Simulation summary

r2SCAN+U run on Sc3Np(BO3)4 (space group R3) finished: energy above the ground-state hull = 0.0 meV per atom, theoretical density = 4.57 g/cm3